DFT results

According to r²SCAN, monoclinic Cs3U2O6(PO4) in C2/c has a r2SCAN gap without the coupling of 2.51 eV.

At the r²SCAN level, orthorhombic K2CdI2Br2 in Ama2 shows a r2SCAN gap without the coupling of 3.75 eV.

At the r²SCAN level, monoclinic CsCO2F in P21/m shows a r2SCAN gap without the coupling of 5.71 eV.

According to r²SCAN, rhombohedral TlIF6 in R-3m has a r2SCAN gap without the coupling of 3.72 eV.

At the r²SCAN level, tetragonal Na2AgBr2Cl in I4/mmm shows a r2SCAN gap without the coupling of 2.76 eV.

According to r²SCAN, monoclinic Ca2ScVO6 in P21/c has a r2SCAN gap without the coupling of 2.07 eV.